* LaRuIn (C2/m): r2SCAN field gradient Vzz (La) -5.01 ×10²¹ V/m², field gradient's asymmetry (La) 0.72, quadrupole coupling size (La) 24.9 MHz, highest NQR line (La) 5.05 MHz, field gradient Vzz (Ru) 10.8 ×10²¹ V/m², field gradient's asymmetry (Ru) 0.18
* InAlSeS2 (Cmc21): r²SCAN and r²SCAN+rVV10 highest polar longitudinal frequency 517 cm-1
* Ta$_2$CrB$_6$ (P6/mmm): r2SCAN absorption of a small sphere in water (400 to 700 nm) 16 μm²/μm³, absorption of a small sphere in water (700 to 1350 nm) 4.1 μm²/μm³
* K$_8$Pb$_3$ZnCl$_{16}$ (C2/m): r²SCAN+rVV10 bulk modulus 22 GPa
* Cs$_2$ZrCl$_8$ (C2/m): r²SCAN+rVV10 shifted to the HSE06 gap refractive index at long wavelengths 1.76, electronic permittivity 3.08, refractive index at 589 nm 1.80, birefringence at long wavelengths 0.185, birefringence at 589 nm 0.222, Abbe number 23
* eta-Mo$_6$Co$_6$C: r2SCAN shear modulus 98.5 GPa, Young's modulus 263 GPa, Poisson ratio 0.33, density 9.69 g/cm³, hydrostatic bulk modulus 263 GPa, universal anisotropy index 0.16
* PbTiO$_3$(100) (P4mm)/BaSrTi$_2$O$_6$(110) (I4mm) [perovskite (100)] stack: r²SCAN+rVV10 work of separation 2.69 J/m², shortest distance across 1.97 Å, interface dipole 2.83 eV
* ZrTiGe$_2$O$_8$ (Immm), at 10 gigapascals: HSE06 theoretical smallest direct gap 3.277 eV
* NpSeI (Pmmn): r²SCAN+rVV10 mean electron mass 2.90 m_e
* V$_5$Fe (P4/mmm): HSE12s theoretical band gap 0.00 eV
* TiTaNb$_2$ (P4/mmm): r2SCAN wavelength (dip in reflectance) 520 nm, reflectance (dip in reflectance) 46 %
* Rb$_2$PaUTe$_4$ (P2/m): r²SCAN+rVV10 plasma frequency 0.93 eV, rms Fermi velocity 2.20 ×10⁵ m/s, resistivity times mean free path 129 ×10⁻¹⁶ Ω m², lowest plasma frequency 0.13 eV, highest plasma frequency 1.31 eV, resistivity times mean free path along best axis 70.0 ×10⁻¹⁶ Ω m²